Calculated properties

When Sc₆NiGe₂ (No. 189) is calculated with DFT (r2SCAN), the average interband ε₂ between 800 and 2500 nm is 27.